## Y2PtGe6 (space group Cmce)
r²SCAN results
states at the Fermi level per eV per atom of its element (Y 4d): 0.35
states at the Fermi level per eV per atom of its element (Pt 5d): 0.14
states at the Fermi level per eV per atom of its element (Ge 4s): 0.018
states at the Fermi level per eV per atom of its element (Ge 4p): 0.096

## PtAgAu (space group P3m1)
r²SCAN results
calculated band gap with spin-orbit coupling: 0.00 eV

## SrPdNpSe3 (space group P21/m)
HSE06 results
calculated band gap: 0.00 eV

## MgB4O7 (space group Cmcm), (100) surface plane, outermost layer O, subsurface B, from the bulk band edges
r²SCAN results
surface electron affinity: 2.53 eV

## C7H19Cl2IrOP2 (space group Pc)
r2SCAN+rVV10 results
electrons per atom (filled shells, P 3p): 2.4
band centre from the valence band top (filled shells, P 3p): -3.46 eV
electrons per atom (filled shells, O 2p): 4.4
band centre from the valence band top (filled shells, O 2p): -5.73 eV
electrons per atom (filled shells, Cl 3p): 5.6
band centre from the valence band top (filled shells, Cl 3p): -1.25 eV

## MnIr2Co (space group P4/mmm), neutral cobalt vacancy, 32-atom cell, chemical potentials of the pure elements
GGA-PBEsol results
remark: doubtful
formation energy: 2.24 eV

## Y6Zn3AlGa2 (space group Immm), +2.4% uniaxial deformation along [001]
r²SCAN results
lowest optical phonon at the zone centre (negative if imaginary): 56.33 cm⁻¹

## SnMoO4 (space group I4_1md)
r²SCAN results
permittivity at 633 nm (ε1): 3.6
permittivity at 633 nm (ε2): 0.17

## C6H14ClGdN10O7 (space group P-1)
r2SCAN+rVV10 shifted to the HSE06 gap results
refractive index at 589 nm (at 35° from c): 1.60
refractive index at 589 nm (at 34° from a): 1.68
refractive index at 589 nm (at 31° from b): 1.76

## Nb2C (space group P-3m1), -3.6% strain along the [0001] axis, no transverse cell relaxation
GGA-PBEsol results
lowest optical phonon at the zone centre (negative if imaginary): 163.3 cm⁻¹

## BaCaCo2F8 (space group P-1)
r2SCAN+U shifted to the HSE06 gap results
refractive index at long wavelengths: 1.50
electronic permittivity: 2.26
refractive index at 589 nm: 1.51
birefringence at long wavelengths: 0.023
birefringence at 589 nm: 0.025
Abbe number: 74

## SmCuW2O8 (space group P-1)
r²SCAN results
electron Frohlich coupling: 4.46
electron polaron binding: 248 meV
hole Frohlich coupling: 5.17
hole polaron binding: 294 meV
mean longitudinal polar phonon: 52 meV

## C28H40O2 (space group P-1)
HSE06 results
calculated band gap: 1.98 eV

## SrAg2SnS4 (space group I222), n-type conduction
HSE06 + SOC results
highest power factor over relaxation time (300 K): 2.3 ×10¹⁰ W/(m K² s)
highest power factor over relaxation time (600 K): 6.3 ×10¹⁰ W/(m K² s)
highest power factor over relaxation time (900 K): 11 ×10¹⁰ W/(m K² s)

## LaRuPO (space group P4/nmm)
r²SCAN results
shear modulus: 53.7 GPa
Young's modulus: 139 GPa
Poisson ratio: 0.30
density: 6.84 g/cm³
hydrostatic bulk modulus: 109 GPa
universal anisotropy index: 1.2

## Hf3ZrGe4 (space group Cm)
r²SCAN results
volume: 18.3 Å³ per atom

## ZnGa9Al2 (space group P4/mmm)
r²SCAN results
electrons per atom (filled shells, Zn 3d): 9.9
band centre from the Fermi level (filled shells, Zn 3d): -7.76 eV
electrons per atom (filled shells, Ga 4s): 1.2
band centre from the Fermi level (filled shells, Ga 4s): -5.45 eV
electrons per atom (filled shells, Ga 4p): 1.9
band centre from the Fermi level (filled shells, Ga 4p): -4.40 eV

## MgNi2P2 (space group I4/mmm)
r²SCAN results
electrons per atom (filled shells, Ni 3d): 8.9
band centre from the Fermi level (filled shells, Ni 3d): -2.68 eV
electrons per atom (filled shells, P 3p): 4.0
band centre from the Fermi level (filled shells, P 3p): -5.47 eV

## BaCaPI (space group R3m)
r2SCAN+rVV10 results
hole mass (in the ab plane): 3.5 m_e
hole mass (along c): 5.0 m_e

## RbBrF2 (space group P6_3/mmc), shear strain of +2.25% between the [0001] and [1-100] directions
r²SCAN results
mean distance to the nearest neighbour: 2.189 Å
shortest distance from Br to its first shell of neighbours: 1.977 Å
longest distance from Br to its first shell of neighbours: 1.977 Å

## cubic ZnSe(100)/orthorhombic SiS2(010) stack
r2SCAN+rVV10 with HSE06 band edges results
valence offset (film less substrate): 1.91 eV
conduction offset (film less substrate): 0.371 eV

## RbK2AgBr5 (space group Cmc2_1)
r2SCAN+rVV10 results
electrons per atom (filled shells, Rb 4p): 6.0
band centre from the valence band top (filled shells, Rb 4p): -9.78 eV
electrons per atom (filled shells, K 3p): 6.0
band centre from the valence band top (filled shells, K 3p): -12.47 eV
electrons per atom (filled shells, Ag 4d): 9.7
band centre from the valence band top (filled shells, Ag 4d): -3.26 eV

## delafossite ScCuO2 (space group R-3m), Nb substituting for Sc, 1 in 7
DD-PBE0 results
remark: doubtful
net spin moment of the cell: 2 μB
largest spin moment on one atom: 1.331 μB

## YB6 (space group Pm-3m)
PBE0 results
elastic constant C33: 485 GPa
elastic constant C44: 28.9 GPa
elastic constant C66: 28.9 GPa

## RbHS (space group Cmcm), in the KHS lattice
WC results
calculated smallest direct gap: 3.071 eV

## alpha-Ta2C (space group P-3m1), holes
r2SCAN + SOC results
remark: The undoped crystal's own electrons and holes change the coefficient by 10 μV/K or more up to 10²¹ per cm³ at 300 K, up to 10²¹ at 600 K and up to 10²¹ at 900 K, and the second set's often at heavier doping and lower temperature too. Those values, of which some even have their sign reversed, hang on the overlap, and on giving electrons and holes the same relaxation time. r2SCAN can close a real gap. HSE06 gives these bands no gap
Seebeck coefficient at 600 K (doping 1e+18 per cm³): -51 μV/K
Seebeck coefficient at 600 K (doping 1e+19 per cm³): -51 μV/K
Seebeck coefficient at 600 K (doping 1e+20 per cm³): -51 μV/K
Seebeck coefficient at 600 K (doping 1e+21 per cm³): -51 μV/K

## alpha-VTeO4
r2SCAN+U+rVV10 results
elastic constant (C44): 57.0 GPa
elastic constant (C55): 38.1 GPa
elastic constant (C66): 30.9 GPa
elastic constant (C15): -0.9 GPa
elastic constant (C25): 4.3 GPa
elastic constant (C35): -4.8 GPa

## C12H11NO2S2 (space group P-1)
r2SCAN+rVV10 results
mean Bader charge (C): 0.16 e
mean Bader charge (H): 0.07 e
mean Bader charge (O): -1.13 e
mean Bader charge (N): -1.32 e
mean Bader charge (S): 0.49 e

## MgAg4Au (space group C2/m)
r²SCAN results
bulk modulus: 101 GPa

## Mn22SiC6 (space group Fm-3m)
r²SCAN results
largest spin moment within a sphere: 3.48 μB

## BaMgBiH (space group P3m1)
LAK results
electron effective mass: 0.24 electron masses

## CuFe2Rh3S8 (space group R3m), at a temperature of 300 K
r²SCAN results
frequency below which heat is carried (50%): 49 cm-1
frequency below which heat is carried (90%): 99 cm-1